First-principles data

Within r2SCAN, tetragonal NaO3Ta (P4/mbm) is found to have a conventional cell volume (10 atoms) of 118.6 Å³.
BeHPO4·5H2O (P1) was studied in r²SCAN+rVV10, where its conventional cell volume (Z = 1) equals 169.2 Å³.
Within r²SCAN+rVV10, monoclinic AgBr2CuHgI2 (C2) is found to have a conventional cell volume (14 atoms) of 435.0 Å³.
Within r2SCAN, trigonal Ir3Si2 (P-3m1) is found to have a conventional cell volume (5 atoms) of 70.50 Å³.
rhombohedral AlS5ScZn2 (R3m) was studied in optB86b-vdW, where its conventional cell volume (hexagonal axes, 27 atoms) equals 541.4 Å³.
Within PET-OMAD-S (machine-learned potential), tetragonal ordered Al0.5In0.5N (P-4m2) is found to have a conventional cell volume (4 atoms) of 51.18 Å³.
Within r²SCAN+rVV10, Zn4InP5 (Cmc21) is found to have a conventional cell volume (Z = 4) of 733.6 Å³.
Within PBE, TmCoNi2Be2 (Cmmm) is found to have a conventional cell volume of 145.0 Å³, a number of atoms in the cell of 12 and a volume per atom of 12.08 Å³.